Al2NiY in #63 / r2SCAN+rVV10 / unit-cell volume (Z = 4) 281.4 Å³ / volume per atom 17.59 Å³
WReP2 in Pmm2 / revPBE / unit-cell volume (4 atoms) 58.71 Å³
Ni6SiO8 in Fm-3m / r2SCAN+U / unit-cell volume (Z = 4) 568.2 Å³ / volume per atom 9.470 Å³
ordered Ga0.5Al0.5As0.5Sb0.5 in #26 / HSE06 hybrid DFT / unit-cell volume 207.2 Å³ / number of atoms in the cell 8
VTa in #221 / MACE-MPA-0 (machine-learned potential) / unit-cell volume 31.39 Å³ / number of formula units Z 1
Sc4BiTe3 in Cmmm / HSE06 hybrid DFT / unit-cell volume 408.1 Å³ / number of formula units Z 2
AgLaZnCa in #99 / PET-OMat-S (machine-learned potential) / unit-cell volume (Z = 1) 106.2 Å³
Pd9Mn4O26 in #58 / r2SCAN+U / unit-cell volume (Z = 2) 785.5 Å³
Co3In2Ge2 in Immm / r2SCAN meta-GGA / unit-cell volume (14 atoms) 211.0 Å³ / volume per atom 15.07 Å³
LaPtI in P213 / r2SCAN meta-GGA / unit-cell volume (12 atoms) 384.6 Å³ / volume per atom 32.05 Å³
MoTiGe in #62 / r2SCAN meta-GGA / unit-cell volume 189.7 Å³ / number of formula units Z 4
Sn2Zr3HfN2 in #156 / r2SCAN meta-GGA / unit-cell volume 137.0 Å³ / number of formula units Z 1
rock-salt SnTe / MS1 / unit-cell volume (Z = 4) 253.6 Å³
PdK2Br2F2 in #65 / r2SCAN+rVV10 / unit-cell volume 324.5 Å³ / number of formula units Z 2 / volume per atom 23.18 Å³
MnLiC in #129 / r2SCAN meta-GGA / unit-cell volume (Z = 2) 65.70 Å³
PdPtYLa in #216 / SCAN / unit-cell volume 360.7 Å³ / number of atoms in the cell 16 / volume per atom 22.54 Å³
Mn2Ni9Zn11Li2O24 in #164 / r2SCAN+U / unit-cell volume (Z = 1) 454.1 Å³
SrMgNF in #160 / r2SCAN meta-GGA (remark: doubtful: two programs disagree under PBEsol) / unit-cell volume (hexagonal axes) 215.7 Å³ / number of formula units Z 3 / volume per atom 17.97 Å³
SnTl2Cs2Br6 in #12 / r2SCAN+rVV10 / unit-cell volume 874.9 Å³ / number of atoms in the cell 22 / volume per atom 39.77 Å³
ordered Rb0.5Na0.5Mg0.5Zn0.5As in #25 / vdW-DF2 / unit-cell volume (6 atoms) 167.3 Å³
YAgSn2S4 in P2/m / MACE-MPA-0 (machine-learned potential) / unit-cell volume 187.9 Å³ / number of formula units Z 1
MoNbCN in #156 / MACE-MPA-0 (machine-learned potential) / unit-cell volume 43.10 Å³ / number of formula units Z 1
TaAlLa2O7 in #65 / r2SCAN meta-GGA / unit-cell volume (22 atoms) 313.6 Å³
WTiO5 in #6 / PET-OMat-S (machine-learned potential) / unit-cell volume 94.11 Å³ / number of formula units Z 1 / volume per atom 13.44 Å³
Sn2In4Ag2Au3Cu in #5 / PET-MAD-S 1.6 (machine-learned potential) / unit-cell volume (Z = 2) 534.0 Å³
stishovite (SiO2) in P42/mnm / r2SCAN+rVV10 / unit-cell volume (6 atoms) 46.53 Å³
Sr2RhIr3 in R-3m / r2SCAN meta-GGA / unit-cell volume (hexagonal axes) 342.2 Å³ / number of formula units Z 3 / volume per atom 19.01 Å³
Nb2MgO6 in #60 / DFT (PBEsol) / unit-cell volume (Z = 4) 406.8 Å³ / volume per atom 11.30 Å³
Sc2MgS4 thiospinel / r2SCAN meta-GGA / unit-cell volume (Z = 8) 1212 Å³ / volume per atom 21.65 Å³
LiNaH2 in #123 / DFT (PBE) / unit-cell volume 45.37 Å³ / number of formula units Z 1
C5H4N2Se2 in P21/m / optPBE-vdW / unit-cell volume 321.2 Å³ / number of formula units Z 2
Rb3ClBr2 in P-3m1 / DFT (PBEsol) / unit-cell volume (Z = 1) 230.1 Å³